Cu9Co8Se16 [I-42m]; DFT-r2SCAN; cell volume V: 1332 Å³; number of atoms in the cell: 66